Calculated properties

With r2SCAN+rVV10, we obtain for C16H10Br2O3 [P-1, no. 2] a nearest-neighbour bond length d(C–H) of 1.08 Å, a nearest-neighbour bond length d(C–O) of 1.21 Å, a nearest-neighbour spacing d(C–C) of 1.35 Å and a nearest-neighbour bond length d(C–Br) of 1.89 Å. With DFT (r2SCAN), we obtain for V2MoAl [P4/mmm, no. 123] a nearest-neighbour bond length d(V–Mo) of 2.63 Å and a nearest-neighbour bond length d(V–Al) of 2.70 Å. With DFT (r2SCAN), we obtain for Ta4NbGeB2 [I4/mcm] a nearest-neighbour spacing d(B–B) of 2.07 Å, a nearest-neighbour bond length d(Ta–B) of 2.40 Å, a nearest-neighbour bond length d(Nb–B) of 2.50 Å and a nearest-neighbour bond length d(Ta–Ge) of 2.68 Å. Calculations on ordered ZrI1.5Br1.5 [P-62m, no. 189] with r2SCAN+rVV10 yield a nearest-neighbour bond length d(Zr–Br) of 2.68 Å and a nearest-neighbour bond length d(Zr–I) of 2.93 Å. With DFT (r2SCAN), we obtain for Ti3NbZn2 [Cmmm, no. 65] a nearest-neighbour bond length d(Ti–Nb) of 2.70 Å and a nearest-neighbour bond length d(Ti–Zn) of 2.75 Å. Calculations on RbLi2AsSe4 [I-42m] with r2SCAN+rVV10 yield a nearest-neighbour bond length d(As–Se) of 2.33 Å, a nearest-neighbour bond length d(Li–Se) of 2.67 Å and a nearest-neighbour bond length d(Rb–Se) of 3.32 Å. Calculations on Sc2Co21B6 [Fm-3m, no. 225] with DFT (r2SCAN) yield a nearest-neighbour bond length d(Co–B) of 2.08 Å, a nearest-neighbour spacing d(Co–Co) of 2.32 Å and a nearest-neighbour bond length d(Sc–Co) of 2.49 Å. Calculations on La3Ni7B2 [R-3m] with DFT (r2SCAN) yield a nearest-neighbour bond length d(Ni–B) of 2.03 Å, a nearest-neighbour spacing d(Ni–Ni) of 2.55 Å and a nearest-neighbour bond length d(La–Ni) of 2.96 Å. With DFT (r2SCAN), we obtain for Sc7C2Bi3 [Cmmm, no. 65] a nearest-neighbour bond length d(Sc–C) of 2.25 Å and a nearest-neighbour bond length d(Sc–Bi) of 3.15 Å. Calculations on Pt5Zn4In [P4/mmm, no. 123] with DFT (r2SCAN) yield a nearest-neighbour bond length d(Pt–Zn) of 2.65 Å and a nearest-neighbour bond length d(Pt–In) of 2.86 Å. Calculations on V3Ru2Rh [P4/mmm, no. 123] with DFT (r2SCAN) yield a nearest-neighbour bond length d(V–Ru) of 2.59 Å and a nearest-neighbour bond length d(V–Rh) of 2.63 Å. Calculations on Sr8AuSb5 [I-4, no. 82] with r2SCAN+rVV10 yield a nearest-neighbour bond length d(Sr–Sb) of 3.27 Å and a nearest-neighbour bond length d(Sr–Au) of 3.36 Å. Calculations on K3ScSb2 [Ibam, no. 72] with r2SCAN+rVV10 yield a nearest-neighbour bond length d(Sc–Sb) of 2.88 Å and a nearest-neighbour bond length d(K–Sb) of 3.49 Å. Calculations on PbTcBr6 [C2/m, no. 12] with r2SCAN+rVV10 yield a nearest-neighbour bond length d(Tc–Br) of 2.51 Å and a nearest-neighbour bond length d(Pb–Br) of 3.04 Å. Calculations on VWIr2 [Cmmm, no. 65] with DFT (r2SCAN) yield a nearest-neighbour bond length d(V–Ir) of 2.72 Å and a nearest-neighbour bond length d(W–Ir) of 2.72 Å. With DFT (r2SCAN), we obtain for CsK2InO3 [C2/m, no. 12] a nearest-neighbour bond length d(In–O) of 2.04 Å, a nearest-neighbour bond length d(K–O) of 2.56 Å and a nearest-neighbour bond length d(Cs–O) of 2.89 Å. With DFT (r2SCAN), we obtain for Ti2V5Mo4 [C2/m] a nearest-neighbour bond length d(V–Mo) of 2.49 Å and a nearest-neighbour bond length d(Ti–V) of 2.71 Å. With r2SCAN+rVV10, we obtain for ThBiSb [P4/nmm] a nearest-neighbour spacing d(Bi–Bi) of 3.16 Å and a nearest-neighbour bond length d(Th–Sb) of 3.23 Å. With r2SCAN+U, we obtain for FrPu2F8 [C2/m, no. 12] a nearest-neighbour bond length d(Pu–F) of 2.29 Å and a nearest-neighbour bond length d(Fr–F) of 3.06 Å. Calculations on SrCa2Br6 [C2/m, no. 12] with r2SCAN+rVV10 yield a nearest-neighbour bond length d(Ca–Br) of 2.89 Å and a nearest-neighbour bond length d(Sr–Br) of 3.02 Å. Calculations on Ra2Eu(BO3)2 [C2/m, no. 12] with DFT (r2SCAN) yield a nearest-neighbour bond length d(B–O) of 1.39 Å, a nearest-neighbour bond length d(Eu–O) of 2.46 Å and a nearest-neighbour bond length d(Ra–O) of 2.87 Å. Calculations on MgHf4Pd15 [P4/mmm] with DFT (r2SCAN) yield a nearest-neighbour bond length d(Hf–Pd) of 2.72 Å, a nearest-neighbour spacing d(Pd–Pd) of 2.80 Å and a nearest-neighbour bond length d(Mg–Pd) of 2.81 Å. Calculations on Ca5YTe6 [C2/m] with r2SCAN+rVV10 yield a nearest-neighbour bond length d(Y–Te) of 3.11 Å and a nearest-neighbour bond length d(Ca–Te) of 3.14 Å. Calculations on HfFeCoB2 [I-4m2, no. 119] with DFT (r2SCAN) yield a nearest-neighbour spacing d(B–B) of 1.79 Å, a nearest-neighbour bond length d(Co–B) of 2.17 Å, a nearest-neighbour bond length d(Fe–B) of 2.17 Å and a nearest-neighbour bond length d(Hf–B) of 2.55 Å. With DFT (r2SCAN), we obtain for Cu2O [Pn-3m, no. 224] a nearest-neighbour bond length d(Cu–O) of 1.84 Å. Calculations on GaCrNbO6 [P42nm, no. 102] with r2SCAN+U yield a nearest-neighbour bond length d(Cr–O) of 1.89 Å, a nearest-neighbour bond length d(Ga–O) of 1.95 Å and a nearest-neighbour bond length d(Nb–O) of 1.95 Å. Calculations on Ti3CoAl2C [Fd-3m, no. 227] with DFT (r2SCAN) yield a nearest-neighbour bond length d(Ti–C) of 2.16 Å and a nearest-neighbour bond length d(Co–Al) of 2.46 Å. With DFT (r2SCAN), we obtain for TiRuOsSi [F-43m, no. 216] a nearest-neighbour bond length d(Ru–Si) of 2.59 Å, a nearest-neighbour bond length d(Ti–Os) of 2.59 Å and a nearest-neighbour bond length d(Ti–Ru) of 2.59 Å. With DFT (r2SCAN), we obtain for NbMo [Cmmm, no. 65] a nearest-neighbour bond length d(Nb–Mo) of 2.77 Å. With r2SCAN+rVV10, we obtain for KSnP [R3m, no. 160] a nearest-neighbour bond length d(Sn–P) of 2.62 Å and a nearest-neighbour bond length d(K–P) of 3.20 Å. With DFT (r2SCAN), we obtain for Cu2AuGeSe4 [I-42m, no. 121] a nearest-neighbour bond length d(Cu–Se) of 2.39 Å, a nearest-neighbour bond length d(Ge–Se) of 2.41 Å and a nearest-neighbour bond length d(Au–Se) of 2.57 Å. With r2SCAN+rVV10, we obtain for Ba2Sn2Bi [Cmmm, no. 65] a nearest-neighbour spacing d(Sn–Sn) of 2.87 Å, a nearest-neighbour bond length d(Sn–Bi) of 3.17 Å and a nearest-neighbour bond length d(Ba–Sn) of 3.60 Å.